Simulation summary

## AgO (I41/a)
HSE06 + spin-orbit coupling results
undoped electrical conductivity over relaxation time at 600 K: 0.0031 ×10¹⁸ per Ω m s
undoped electrical conductivity over relaxation time at 900 K: 0.095 ×10¹⁸ per Ω m s

## CaPb2UO6 (P2_1/c)
r²SCAN + spin-orbit coupling results
undoped electrical conductivity over relaxation time at 900 K: 0.00042 ×10¹⁸ per Ω m s

## In4GeSb2Te (I-42m)
HSE06 + spin-orbit coupling results
undoped electrical conductivity over relaxation time at 300 K: 0.0098 ×10¹⁸ per Ω m s
undoped electrical conductivity over relaxation time at 600 K: 0.22 ×10¹⁸ per Ω m s
undoped electrical conductivity over relaxation time at 900 K: 0.71 ×10¹⁸ per Ω m s

## CaYCuSeS2 (Cmcm)
r²SCAN + spin-orbit coupling results
undoped electrical conductivity over relaxation time at 900 K: 0.0013 ×10¹⁸ per Ω m s

## indium monosulfide (InS) (I4/mmm)
r²SCAN + spin-orbit coupling results
remark: The undoped crystal's own electrons and holes change the coefficient by 10 μV/K or more up to 10¹⁹ per cm³ at 600 K and up to 10²⁰ at 900 K, and the second set's often at heavier doping and lower temperature too. Those values, of which some even have their sign reversed, hang on the gap, and on giving electrons and holes the same relaxation time. r2SCAN usually makes a gap too narrow. HSE06 gives these bands a gap of 0.63 eV
undoped electrical conductivity over relaxation time at 300 K: 0.0088 ×10¹⁸ per Ω m s
undoped electrical conductivity over relaxation time at 600 K: 0.46 ×10¹⁸ per Ω m s
undoped electrical conductivity over relaxation time at 900 K: 2.2 ×10¹⁸ per Ω m s

## TeSeO (P21/m)
HSE06 + spin-orbit coupling results
σ/τ in the direction of maximum conductivity at zero doping and T = 900 K: 0.00024 ×10¹⁸ per Ω m s
undoped electrical conductivity normalised by relaxation time τ (second principal axis, 900 K): 7.1e-05 ×10¹⁸ per Ω m s
σ3/τ (undoped, 900 K): 3.4e-05 ×10¹⁸ per Ω m s

## Nowotny–Juza lithium zinc nitride
r²SCAN + spin-orbit coupling results
remark: The undoped crystal's own electrons and holes change the coefficient by 10 μV/K or more up to 10¹⁸ per cm³ at 900 K, and the second set's often at heavier doping and lower temperature too. Those values hang on the gap, and on giving electrons and holes the same relaxation time. r2SCAN usually makes a gap too narrow. HSE06 gives these bands a gap of 1.90 eV
undoped electrical conductivity over relaxation time at 600 K: 0.00026 ×10¹⁸ per Ω m s
undoped electrical conductivity over relaxation time at 900 K: 0.014 ×10¹⁸ per Ω m s

## BaAg2GeSe3S (P1)
HSE06 + spin-orbit coupling results
σ/τ in the direction of maximum conductivity at zero doping and T = 600 K: 7e-05 ×10¹⁸ per Ω m s
σ/τ in the direction of maximum conductivity at zero doping and T = 900 K: 0.0050 ×10¹⁸ per Ω m s
undoped electrical conductivity normalised by relaxation time τ (second principal axis, 600 K): 6.1e-05 ×10¹⁸ per Ω m s
undoped electrical conductivity normalised by relaxation time τ (second principal axis, 900 K): 0.0043 ×10¹⁸ per Ω m s
σ3/τ (undoped, 600 K): 4.6e-05 ×10¹⁸ per Ω m s
σ3/τ (undoped, 900 K): 0.0032 ×10¹⁸ per Ω m s

## Bi2Ge3Te6 (R3m)
HSE06 + spin-orbit coupling results
undoped electrical conductivity over relaxation time at 300 K: 8.9 ×10¹⁸ per Ω m s
undoped electrical conductivity over relaxation time at 600 K: 16 ×10¹⁸ per Ω m s
undoped electrical conductivity over relaxation time at 900 K: 21 ×10¹⁸ per Ω m s

## Ca2MgSb2 (Cmc2_1)
r²SCAN + spin-orbit coupling results
remark: The undoped crystal's own electrons and holes change the coefficient by 10 μV/K or more up to 10¹⁸ per cm³ at 900 K, and the second set's often at heavier doping and lower temperature too. Those values hang on the gap, and on giving electrons and holes the same relaxation time. r2SCAN usually makes a gap too narrow. HSE06 gives these bands a gap of 0.85 eV
undoped electrical conductivity over relaxation time at 600 K: 0.0038 ×10¹⁸ per Ω m s
undoped electrical conductivity over relaxation time at 900 K: 0.065 ×10¹⁸ per Ω m s

## BaBi2Se4 (Cmcm)
HSE06 + spin-orbit coupling results
undoped electrical conductivity over relaxation time along the c axis at 300 K: 0.00060 ×10¹⁸ per Ω m s
undoped electrical conductivity over relaxation time along the c axis at 600 K: 0.089 ×10¹⁸ per Ω m s
undoped electrical conductivity over relaxation time along the c axis at 900 K: 0.56 ×10¹⁸ per Ω m s

## Y2ScIn3Te6 (C2/m)
HSE06 + spin-orbit coupling results
undoped electrical conductivity over relaxation time at 300 K: 1.4 ×10¹⁸ per Ω m s
undoped electrical conductivity over relaxation time at 600 K: 3.7 ×10¹⁸ per Ω m s
undoped electrical conductivity over relaxation time at 900 K: 6.4 ×10¹⁸ per Ω m s